DFT results

Q: What does DFT-r2SCAN give for the (010) surface plane of K₃AsTeS₃ (Pnma, orthorhombic)?
A: The surface energy is 0.2 J/m².

Task: estimate the DFT-PBEsol result for Ru4Rh3Co (Pm) (+0.8% biaxial strain in the (001) plane).
Answer: net moment 0.2 μB per atom

Q: What does r2SCAN + SOC give for ZrPtGe (Pnma) (remark: The undoped crystal's own electrons and holes change the coefficient by 10 μV/K or more up to 10²⁰ per cm³ at 300 K, up to 10²¹ at 600 K and up to 10²¹ at 900 K, and the second set's often at heavier doping and lower temperature too. Those values, of which some even have their sign reversed, hang on the overlap, and on giving electrons and holes the same relaxation time. HSE06 gives these bands no gap)?
A: The undoped conductivity over relaxation time (a, 300 K) is 13 ×10¹⁸ per Ω m s, the undoped conductivity over relaxation time (a, 600 K) is 15 ×10¹⁸ per Ω m s, the undoped conductivity over relaxation time (a, 900 K) is 19 ×10¹⁸ per Ω m s, the undoped conductivity over relaxation time (b, 300 K) is 20 ×10¹⁸ per Ω m s, the undoped conductivity over relaxation time (b, 600 K) is 27 ×10¹⁸ per Ω m s and the undoped conductivity over relaxation time (b, 900 K) is 35 ×10¹⁸ per Ω m s.

Task: estimate the r2SCAN+rVV10 result for the (0001) surface plane of SrBi₂O₄ (R-3m, rhombohedral) (outermost layer BiO, subsurface O, from the bulk band edges).
Answer: surface electron affinity 2.1 eV